At the DFT-PBEsol level, Mn₂FeCo₄Ni₅ (Pmm2, no. 25) shows a unit cell volume (12 atoms) of 126.6 Å³. At the rVV10 level, ordered MoSe₀.₅Te₀.₂₅S₁.₂₅ (Cm, no. 8) shows a cell volume V (24 atoms) of 502.1 Å³ and a volume per atom of 20.92 Å³. At the PET-OMAD-S (machine-learned potential) level, Sn2Si2SbPAs2 (C2) shows a cell volume of 389.5 Å³ and a number of formula units Z of 2. At the SevenNet-0+D3(BJ) (machine-learned potential) level, TiSnS₄ (P3m1, no. 156) shows a unit-cell volume (6 atoms) of 123.2 Å³.